Calculated properties

Lu<sub>5</sub>Si<sub>3</sub> [P6<sub>3</sub>/mcm, #193] by PET-MAD (a learned potential that was trained on r²SCAN), at its own relaxed structure and not DFT's => cell volume V 354.4 Å³, number of formula units Z 2
SrN<sub>2</sub> [I4/mmm, #139] by DFT-r2SCAN => cell volume V 92.52 Å³, number of atoms in the cell 6, volume per atom 15.42 Å³
MgInF<sub>5</sub> [Immm, #71] by MS2 => cell volume V 193.2 Å³, number of formula units Z 2
Ba<sub>2</sub>LaNbO<sub>6</sub> [C2/m, #12] by DFT-r2SCAN => cell volume V (20 atoms) 323.7 Å³